We ran r²SCAN+U+rVV10 on KMnInCl4 (P21/m, monoclinic) and found that its electron mass (at 6° from [101]) is 0.90 m_e, its electron mass (at 18° from [10−1]) is 1.6 m_e and its electron mass (along b) is 2.5 m_e.